At the PBE level, tetragonal BaPr2CoS5 (I4/mcm) shows a unit cell volume (Z = 4) of 846.4 Å³.
According to r2SCAN, tetragonal Sc2RuGe2 (P4/mbm) has a unit-cell volume of 172.4 Å³, a number of atoms in the cell of 10 and a volume per atom of 17.24 Å³.
At the rev-vdW-DF2 level, trigonal Al3B3N4P2 (P3m1) shows a volume of the conventional unit cell (12 atoms) of 127.5 Å³.
According to PBEsol, GaAlO3 (R32) has a cell volume V (hexagonal axes) of 273.1 Å³ and a number of formula units Z of 6.
At the r2SCAN level, Be3Pt2Se5 (I-4m2) shows a volume of the conventional unit cell (20 atoms) of 379.2 Å³.
At the AM05 level, monoclinic KZrAsO5 (C2/c) shows a unit cell volume of 470.9 Å³, a number of formula units Z of 4 and a volume per atom of 14.71 Å³.
At the r2SCAN+rVV10 level, monoclinic Ag3BiTe4 (C2/m) shows a volume of the conventional unit cell of 434.9 Å³, a number of atoms in the cell of 16 and a volume per atom of 27.18 Å³.
According to r2SCAN, tetragonal Rh3Sn (I4/mmm) has a volume of the conventional unit cell (Z = 4) of 241.3 Å³ and a volume per atom of 15.08 Å³.
At the r2SCAN level, Y2Si2O7 (P21/m) shows a unit-cell volume (Z = 2) of 282.8 Å³.
At the r2SCAN+rVV10 level, orthorhombic WOSe (Pnma) shows a unit cell volume (24 atoms) of 390.2 Å³ and a volume per atom of 16.26 Å³.
According to PET-MAD-S 1.6+D3(BJ) (machine-learned potential), trigonal Y2InN3 (P-3m1) has a cell volume (6 atoms) of 82.59 Å³.
According to PBEsol, monoclinic LiAgPb2S3 (Cm) has a conventional cell volume of 319.3 Å³ and a number of formula units Z of 2.
At the LDA level, 2H-NbSe2 (P63/mmc) shows a unit cell volume (6 atoms) of 119.8 Å³ and a volume per atom of 19.96 Å³.
According to r2SCAN, CrPt3 (P63/mmc) (remark: doubtful) has a unit cell volume (8 atoms) of 119.8 Å³.
At the SCAN level, hexagonal NbW3CN3 (P-6m2) shows a unit cell volume of 82.53 Å³ and a number of formula units Z of 1.
At the GFN1-xTB (tight binding) level, hexagonal germanium carbide (GeC) (P6_3/mmc) shows a cell volume of 44.48 Å³ and a number of atoms in the cell of 4.